1. NaBeP (space group P213): r²SCAN+rVV10 unit cell volume (12 atoms) 206.3 Å³
2. Nb8Mo (space group I4/mmm, no. 139): DFT-PBEsol cell volume V 310.1 Å³, number of atoms in the cell 18
3. MgZn7Sn16O40 (space group Fmm2, no. 42): r²SCANh cell volume V 3308 Å³, number of formula units Z 4
4. SrTa2O6 (space group P-31m, no. 162): r²SCANh cell volume V 129.2 Å³, number of formula units Z 1
5. In3PSb2 (space group I-4m2): DFT (LDA) cell volume V (Z = 2) 366.1 Å³, volume per atom 30.51 Å³
6. IrAsTe (space group P213, no. 198): vdW-DF2 unit-cell volume (Z = 4) 272.3 Å³, volume per atom 22.69 Å³
7. In5GaAs2Bi4 (space group C2, no. 5): DFT-PBEsol volume of the unit cell 798.7 Å³, number of atoms in the cell 24, volume per atom 33.28 Å³
8. Sn3S2Se (space group P-3m1, no. 164): DFT-PBEsol unit-cell volume 147.2 Å³, number of atoms in the cell 6
9. Li2SrCaF6 (space group Cm, no. 8): hybrid DFT (HSE06) volume of the unit cell (20 atoms) 230.2 Å³, volume per atom 11.51 Å³
10. AlGa4NP4 (space group P1): DFT (r2SCAN) cell volume (10 atoms) 180.5 Å³
11. TaRu7 (space group Fm-3m, no. 225): GFN1-xTB (tight binding) cell volume V (32 atoms) 450.4 Å³, volume per atom 14.07 Å³
12. Ru6Sn5P (space group Immm, no. 71): DFT-PBEsol conventional cell volume (24 atoms) 377.4 Å³